Simulation summary

We ran r²SCAN on W2CuErO8 [P-1, triclinic] and found that its elastic stiffness constant C11 is 181 GPa, its elastic stiffness constant C12 is 102 GPa, its elastic stiffness constant C13 is 55.0 GPa, its elastic stiffness constant C22 is 253 GPa, its elastic stiffness constant C23 is 85.5 GPa and its elastic stiffness constant C33 is 119 GPa.

We ran GGA-PBEsol on Sr5Ge2Bi [I4/mcm] (wavelength: 633, thickness: 10) and found that its minimum principal-axis plasma energy ħω_p,min is 1.75 eV, its intermediate principal plasma energy normalized to the largest is 0.94, its reflectivity at 633 nm is 50 %, its plasmonic FOM (−Re ε/Im ε) at 633 nm is 0.00, its L* is 75 and its red–green coordinate a* is -2.

We ran the Bethe-Salpeter equation (on r2SCAN's bands, from HSE06's gap) on Mg2GeSiN4 [Pc, monoclinic] (gap: HSE06) and found that its optical gap (first bright exciton, based on the HSE06 fundamental gap) is 4.87 eV.

When CsMoReO7 [Cc] is calculated with r2SCAN+U+rVV10, the formation energy is -2.0 eV per atom.

We ran HSE on SnCdZn5O8 [Immm, orthorhombic] and found that its calculated direct band gap is 2.173 eV and its median energy of optical transitions is 9.954 eV.

We ran r2SCAN shifted to the HSE06 gap on CuReO4 (copper(I) perrhenate) [I4_1cd, tetragonal] and found that its ordinary refractive index at 589 nm is 2.69 and its c-axis refractive index at 589 nm is 2.78.

We ran AMSET without the carriers' screening of phonons (r2SCAN's bands fitted to HSE06's, with spin-orbit coupling) on 1T-zirconium diselenide [P-3m1, trigonal] (temperature: 900, bands: hse06, carriers: electrons, doping: 19) and found that its AMSET-predicted Seebeck coefficient α at 900 K for 10¹⁹ cm⁻³ electron doping is -439 μV K⁻¹, its n-type PF_max at 900 K (AMSET, best axis) is 43.1 μW/(cm K²) and its best-to-worst-axis S²σ ratio at 900 K from AMSET, at the electron concentration that maximizes the best-axis S²σ is 23.7.

We ran r2SCAN+rVV10 on La3PN [P21/m] and found that its elastic stiffness constant C11 is 72.6 GPa, its elastic stiffness constant C12 is 25.1 GPa, its elastic stiffness constant C13 is 26.5 GPa, its elastic stiffness constant C22 is 71.9 GPa, its elastic stiffness constant C23 is 27.2 GPa and its elastic stiffness constant C33 is 67.0 GPa.

We ran HSE on ScAlO3 (scandium aluminate) [P2_1/m, monoclinic] (+3% (100) biaxial strain) and found that its calculated band-gap energy is 6.4 eV.

When Ga6Au3Sr2 [P-62m, hexagonal] is calculated with r²SCAN, the ρλ along the worst axis is 27.7 ×10⁻¹⁶ Ω m².

When the (11-20) LuLiSTe surface [P3m1, trigonal] (slab thickness = 6.1 Å) is calculated with HSE, the calculated band-gap energy is 2.6 eV.

When Li on Zn's site in ZnBeGe2N4 [I-4] is calculated with r2SCAN with HSE06 band edges (remark: further charges may be stable), the no. of unpaired e⁻ (charge 0) is 1 and the no. of unpaired e⁻ (charge -1) is 0.00.

When PdRb2F5 [P4/mmm, tetragonal] is calculated with r²SCAN, the Pugh's ratio B/G is 1.88, the longitudinal wave speed c_L is 3.23 km s⁻¹, the v_t is 1.80 km s⁻¹, the Debye-averaged speed of sound is 2.01 km s⁻¹, the Debye temp. is 223 K and the lower limit of lattice thermal conductivity is 0.53 W/(m·K).

When Mg2Hg [P4/nmm] is calculated with the RPA on formation and cohesion (on r2SCAN's orbitals), the RPA-calculated E_form is -0.15 eV per atom and the RPA cohesive energy is 1.20 eV per atom. Experimentally, Mg2Hg (phase not stated) has a formation enthalpy of -0.276 eV/atom (298 K, Knudsen effusion mass spectrometry).

When Ag3Sc3Sb4 [I-43d, cubic] is calculated with r²SCAN, the elastic stiffness constant C11 is 118 GPa, the elastic stiffness constant C12 is 56.6 GPa and the elastic stiffness constant C44 is 25.7 GPa.

We ran r²SCAN on Sr5O14P3 [P6_3/m, hexagonal] (calculated at 300 K) (remark: metallic, and in good metals electrons carry most of the heat; the lattice part leaves out scattering by electrons, so may be too high) and found that its lattice thermal conductivity is 1.6 W/(m·K), its lattice thermal conductivity without isotope scattering is 1.6 W/(m·K), its lattice thermal conductivity at a grain size of 100 nm is 1.3 W/(m·K), its thermal diffusivity α (lattice only) is 0.71 mm²/s, its isochoric heat capacity per unit volume is 2.18 MJ/(m³ K) and its anharmonic phonon linewidth as a percentage of phonon frequency (weighted by heat capacity) is 5.1.

When Ga2MnSe2S2 [C2, monoclinic] is calculated with r2SCAN with spin–orbit coupling, the magnetic anisotropy energy density is 0.021 MJ/m³ and the magnetocrystalline anisotropy energy is 0.021 meV per magnetic atom.

When In4AlAsBi4 [R3m, rhombohedral] is calculated with r2SCANh+SOC (remark: doubtful: the gap is so narrow that the bands may be crossed or inverted), the calculated band-gap energy is 0.1 eV.

When AuTm2 [Pnma, orthorhombic] is calculated with r²SCAN, the formation energy is -0.8 eV per atom.

When PaSc2Tl3Te6 [C2/m, monoclinic] is calculated with r2SCAN+rVV10, the Sc atomic magnetic moment μ(Sc) is 0.16 μB and the Pa atomic magnetic moment μ(Pa) is 1.33 μB.

When PdNiCaP2 [I-4m2, tetragonal] is calculated with r²SCAN, the calculated band-gap energy is 0.0 eV.

When holes in Cu2HgGeSe3S [Cm] is calculated with r2SCAN with spin–orbit coupling (remark: The undoped crystal's own electrons and holes change the coefficient by 10 μV/K or more up to 10¹⁹ per cm³ at 300 K, up to 10²⁰ at 600 K and up to 10²⁰ at 900 K, and the second set's often at heavier doping and lower temperature too. Those values, of which some even have their sign reversed, hang on the gap, and on giving electrons and holes the same relaxation time. r2SCAN usually makes a gap too narrow. HSE06 gives these bands a gap of 0.58 eV), the maximum power factor per unit relaxation time (PF/τ) for Seebeck magnitudes ≥ 100 μV/K at 300 K is 13 ×10¹⁰ W/(m K² s).

We ran r²SCAN on TaNb(PO4)3 [R3c] and found that its P–O nearest-neighbor distance is 1.51 Å, its Ta–O nearest-neighbor distance is 1.95 Å and its Nb–O nearest-neighbor distance is 2.02 Å.

We ran r²SCAN on FrCmO2 [P6_3/mmc, hexagonal] and found that its d_NN(Cm–O) is 2.42 Å and its Fr–O nearest-neighbor distance is 3.17 Å.